First-principles data

r²SCAN+rVV10 predicts that Cs3KH4 (space group Cmmm) has a VB1–VB2 splitting of 0.16 eV. r²SCAN predicts that potassium silicide (space group P-43n, #218) has a VB1–VB2 splitting of 0.00 eV.